the study of adsorption in HSE06+D4 (starting from r2SCAN's structures) run on Hf3Ti2Al3 [P63/mcm, #193], (10-10)-oriented surface (remark: on one of two sides that nearly tie) finished: adsorption energy of H by HSE06+D4 = -1.37 eV, adsorption energy of H less that of N by HSE06+D4 = 2.14 eV
the study of adsorption in HSE06+D4 (starting from r2SCAN's structures) run on NbGeSb [P4/nmm, #129], (001)-oriented surface finished: adsorption energy of H by HSE06+D4 = 0.09 eV
the study of adsorption in HSE06+D4 (starting from r2SCAN's structures) run on potassium manganate(VI) (K2MnO4) [Pnma, #62], (001)-oriented surface finished: adsorption energy of H by HSE06+D4 = -1.75 eV